First-principles data

At the r²SCAN+rVV10 with HSE06 band edges level, the L21 Co2MnGe(111)/cubic sodium selenide (111) interface (remark: this method failed a lab check: a barrier's change between two metals on one substrate) shows a φ_Bn of 0.368 eV and a φ_Bp of 2.58 eV.
According to r²SCAN+rVV10 with HSE06 band edges, the tantalum nitride (11-20) (P-6m2)/orthorhombic CaNb2O4(010) interface (remark: this method failed a lab check: a barrier's change between two metals on one substrate) has a φ_Bn of 2.08 eV and a φ_Bp of 0.01 eV.
At the r²SCAN with HSE06 band edges level, rhenium on top of SiGe(110) shows a φ_Bn of 0.60 eV and a φ_Bp of 0.44 eV.
According to r²SCAN with HSE06 band edges, Gd3Si5 on top of aluminum phosphide (001) (remark: this method failed a lab check: a barrier's change between two contacts on one III–V crystal; this method failed a lab check: a barrier's change between two nitrides or other such compounds on Si or Ge; 4f levels left out) has a φ_Bn of 0.30 eV and a φ_Bp of 1.96 eV.